Task: estimate the PBEsol result for As1 La1 N1 Pt1 [P4/nmm].
Answer: unit cell volume (8 atoms) 141.3 Å³ and volume per atom 17.66 Å³

Q: What does r2SCAN+rVV10 give for Cl1 Ga1 Se1 [Pnnm]?
A: The unit cell volume is 300.2 Å³ and the number of formula units Z is 4.

Q: What does HSE06 give for F1 P1 Sr1 [Cmcm]?
A: The unit cell volume (Z = 4) is 230.8 Å³.

Q: What does PBEsol give for Y5HfN6 [C2/m]?
A: The unit cell volume is 328.4 Å³ and the number of formula units Z is 2.

Q: What does HSE12s give for Cd1 Pd2 Pt1 [Cmmm]?
A: The unit cell volume is 127.3 Å³ and the number of atoms in the cell is 8.

Q: What does PET-OMat-S (machine-learned potential) give for C1 Hf1 N2 Nb2 [C2/c]?
A: The unit cell volume (Z = 4) is 275.7 Å³.

Q: What does PBE give for C1 Sn1 [P63mc]?
A: The unit cell volume is 133.7 Å³ and the number of atoms in the cell is 8.

Q: What does PET-OMat (a learned potential that was trained on PBE), at its own relaxed structure and not DFT's give for L12 YPt3 [Pm-3m]?
A: The unit cell volume (4 atoms) is 69.92 Å³.

Q: What does PBE give for Al1 Cu2 Ga1 O4 [P-3m1]?
A: The unit cell volume is 86.43 Å³ and the number of formula units Z is 1.

Q: What does GFN1-xTB (tight binding) give for Al1 Ga1 In4 N6 [Pm]?
A: The unit cell volume (Z = 1) is 186.4 Å³ and the volume per atom is 15.53 Å³.

Q: What does r2SCAN+rVV10 give for Cs5GeAs3 [Pnma]?
A: The unit cell volume is 1383 Å³, the number of formula units Z is 4 and the volume per atom is 38.42 Å³.

Q: What does PET-OMAD-S (machine-learned potential) give for As1 Ga1 Li1 [P63/mmc]?
A: The unit cell volume (6 atoms) is 101.0 Å³.

Q: What does r2SCAN give for Mo7 Tc1 [P4/mmm]?
A: The unit cell volume is 123.8 Å³ and the number of atoms in the cell is 8.

Task: estimate the MACE-MPA-0 (machine-learned potential) result for Al1 Ta1 V1 [Imma].
Answer: unit cell volume 188.1 Å³ and number of formula units Z 4

Q: What does r2SCAN give for Al1 Cu4 Pt2 [R3m]?
A: The unit cell volume (hexagonal axes) is 278.0 Å³ and the number of atoms in the cell is 21.

Q: What does r2SCAN+rVV10 give for NaOH·3H2O [Cm]?
A: The unit cell volume is 181.2 Å³ and the number of formula units Z is 2.

Q: What does BEEF-vdW give for Ga2 Mg1 O6 Ti1 [R3]?
A: The unit cell volume (hexagonal axes, Z = 3) is 311.5 Å³.

Q: What does PBE+D3(BJ) give for Sb1 Sc1 Se1 Te2 [R3m]?
A: The unit cell volume (hexagonal axes, Z = 3) is 416.0 Å³.

Q: What does AM05 give for Cu1 Mg2 [Fddd]?
A: The unit cell volume (Z = 16) is 850.1 Å³ and the volume per atom is 17.71 Å³.

Q: What does PBE give for Cu1 Ir1 Ni1 [P3m1]?
A: The unit cell volume (Z = 1) is 38.28 Å³.

Task: estimate the r2SCAN result for In6PSb5 [C222].
Answer: unit cell volume 802.7 Å³ and number of formula units Z 2

Task: estimate the r2SCAN+rVV10 result for PbCdTeO6 [P312].
Answer: unit cell volume 119.5 Å³ and number of atoms in the cell 9

Task: estimate the PET-OMat-S (machine-learned potential) result for MgTiCuGa [Pmmm].
Answer: unit cell volume 63.04 Å³ and number of atoms in the cell 4

Q: What does r2SCAN+SOC give for Mo3 Ta1 W2 [Cmm2]?
A: The unit cell volume is 192.9 Å³ and the number of atoms in the cell is 12.